r²SCAN+rVV10 predicts that GeSe (germanium selenide) in Imm2, orthorhombic has a unit cell volume of 304.3 Å³, a number of formula units Z of 6 and a volume per atom of 25.36 Å³.
DFT-r2SCAN gives MnNi intermetallic in P4/nmm, tetragonal a unit cell volume of 48.52 Å³ and a number of formula units Z of 2.
DFT-PBE gives Nb$_8$AsP$_7$ in C2, monoclinic a unit cell volume (32 atoms) of 518.4 Å³.
PET-OMat-S (machine-learned potential) gives CuIrAl intermetallic in Pmmm, orthorhombic a unit cell volume of 49.56 Å³, a number of formula units Z of 1 and a volume per atom of 16.52 Å³.
PET-OMat-S (machine-learned potential) gives AuAg$_2$In intermetallic in I$\bar{4}$m2, tetragonal a unit cell volume (Z = 2) of 151.3 Å³ and a volume per atom of 18.91 Å³.
PET-OMat-S (machine-learned potential) gives VW$_3$Ir$_4$ intermetallic in Imm2, orthorhombic a unit cell volume of 240.8 Å³ and a number of formula units Z of 2.
DFT-PBEsol gives NaInAsH in P63mc a unit cell volume of 167.4 Å³ and a number of formula units Z of 2.
DFT-PBEsol gives NbRuCu$_4$ intermetallic in F$\bar{4}$3m, cubic a unit cell volume of 298.6 Å³ and a number of formula units Z of 4.
DFT-r2SCAN gives CrMoNi$_8$ intermetallic in P4/m, tetragonal a unit cell volume (Z = 1) of 109.1 Å³ and a volume per atom of 10.91 Å³.
r²SCAN+SOC gives tungsten gallium carbide (W$_2$GaC) in R3m, rhombohedral a unit cell volume (hexagonal axes) of 155.8 Å³ and a number of atoms in the cell of 12.
DFT-r2SCAN gives Li2AgF6 in P-1 a unit cell volume of 229.1 Å³ and a number of formula units Z of 2.
DFT-r2SCAN predicts that Ca2CoFe2N3 in C2/c has a unit cell volume (Z = 4) of 435.5 Å³ and a volume per atom of 13.61 Å³.
MACE-MPA-0 (machine-learned potential) predicts that TaWC in C2/m has a unit cell volume (Z = 4) of 157.6 Å³.
DFT-PBE gives AlBN$_2$ in P3m1, trigonal a unit cell volume (4 atoms) of 33.41 Å³ and a volume per atom of 8.351 Å³.
SCAN+rVV10 predicts that AgCuSn$_2$ intermetallic in P4/mmm, tetragonal has a unit cell volume of 78.66 Å³ and a number of atoms in the cell of 4.
PW91 predicts that MnCo$_2$ intermetallic in P$\bar{3}$m1, trigonal has a unit cell volume of 31.28 Å³, a number of formula units Z of 1 and a volume per atom of 10.43 Å³.
DFT-PBE predicts that Y$_2$AsPO$_8$ in I$\bar{4}$m2, tetragonal has a unit cell volume of 309.0 Å³ and a number of formula units Z of 2.
DFT-PBEsol predicts that W2Ir3Co3 in Amm2 has a unit cell volume (16 atoms) of 207.4 Å³ and a volume per atom of 12.96 Å³.
DFT-PBEsol gives VWFe$_2$Co$_8$ intermetallic in P$\bar{4}$m2, tetragonal (remark: doubtful) a unit cell volume (Z = 2) of 267.5 Å³.
DFT-PBE predicts that lithium barium nitride (Li$_4$BaN$_2$) in I4$_1$/amd, tetragonal has a unit cell volume of 424.2 Å³, a number of atoms in the cell of 28 and a volume per atom of 15.15 Å³.
DFT-PBEsol predicts that W$_5$Ti$_3$ intermetallic in Pm, monoclinic has a unit cell volume of 127.1 Å³ and a number of formula units Z of 1.
HSE06+D3 predicts that B2 HfRh has a unit cell volume (Z = 1) of 33.18 Å³ and a volume per atom of 16.59 Å³.
DFT-r2SCAN gives Ti$_3$MoNi intermetallic in R3m, rhombohedral a unit cell volume (hexagonal axes) of 224.8 Å³ and a number of formula units Z of 3.
MACE-MPA-0+D3(BJ) (machine-learned potential) predicts that lutetium gallium oxide (LuGaO$_3$) in P6$_3$/mmc, hexagonal has a unit cell volume (Z = 2) of 119.2 Å³.
DFT-r2SCAN gives terbium zirconium vanadium oxide (TbZrVO$_6$) in C2, monoclinic a unit cell volume (Z = 8) of 848.2 Å³.
vdW-DF2 predicts that VO$_2$ (vanadium dioxide) in Fm$\bar{3}$m, cubic has a unit cell volume of 113.0 Å³ and a number of formula units Z of 4.
SevenNet-l3i5 (machine-learned potential) predicts that Sr3HfZr2O9 in Cmmm has a unit cell volume of 437.8 Å³ and a number of formula units Z of 2.
DFT-PBEsol gives calcium niobium oxide (Ca$_5$NbO$_6$) in C2/m, monoclinic a unit cell volume of 305.5 Å³ and a number of formula units Z of 2.
r²SCAN+U predicts that cerium lutetium protactinium oxide (CeLuPaO$_6$) in Cmcm, orthorhombic has a unit cell volume (36 atoms) of 461.9 Å³.
revPBE predicts that hexagonal Laves phase HfAl$_2$ has a unit cell volume (12 atoms) of 211.4 Å³.
PET-OMat-S (machine-learned potential) gives FeNiCu$_2$ intermetallic in P4mm, tetragonal a unit cell volume of 46.03 Å³ and a number of formula units Z of 1.
DFT-r2SCAN predicts that Ti$_5$Pt$_3$ intermetallic in Cmmm, orthorhombic has a unit cell volume of 252.7 Å³ and a number of formula units Z of 2.